First-principles data

Task: estimate the r2SCAN+rVV10 with HSE06 band edges result for a Fm-3m K2PtCl6(111)/P-3m1 MgAl2C2(0001) junction.
Answer: valence band lineup (film measured from the substrate) -2.03 eV and conduction band lineup (film measured from the substrate) -1.63 eV